LaTi3O7 (space group P21/m) by GW (G₀W₀@r²SCAN) -> quasiparticle renormalization factor Z at the VBM 0.64, Z factor at the conduction band edge 0.67
TiCrMn₂ (space group Fm3̄m) by r²SCAN -> L* 78, a* 4, CIE b* 7, chroma (C*ab) 8
SrLaB₁₂ (space group Fm3̄m) by r²SCAN -> N(EF) 0.073 per eV per atom
Nb6CP2 (space group C2/m) by r²SCAN -> dNN(Nb–C) 2.20 angstrom, dNN(Nb–P) 2.54 angstrom
TaIr₂Cu (space group I4/mmm), +0.8% biaxial strain in the (001) plane by PBEsol -> density of electronic states g(E) within roughly 0.2 eV on either side of the Fermi level 0.530 states/eV per atom, mean Fermi velocity ⟨vF⟩ 5.300 10⁵ m/s, E_strain 1.261 meV atom⁻¹, mean in-plane stress (negative in compression) 1.793 GPa
K₃Pb₂NpSe₆ (space group C2/m) by r²SCAN+rVV10 -> Np 5f PDOS per atom integrated over occupied states 3.9, barycentre of the filled part of the Np 5f band referenced to the Fermi energy -0.85 eV, Se 4p PDOS per atom integrated over occupied states 4.7, barycentre of the filled part of the Se 4p band referenced to the Fermi energy -1.71 eV
Ni₉Ga₂Ge (space group P3̄m1) by PBEsol -> mixing enthalpy with respect to Pm3̄m Ni₃Ge and Pm3̄m Ni₃Ga 1.108 meV atom⁻¹, Poisson's ratio νH in the Hill approximation 0.316, longitudinal wave velocity of the polycrystalline aggregate 5.944 km s⁻¹, aggregate shear-wave velocity VS 3.086 km s⁻¹, θD from the mean sound velocity 462.7 K
Hf₃Zr₂Fe₂ (space group C2/m) by r²SCAN -> net magnetization 0.00 μB per atom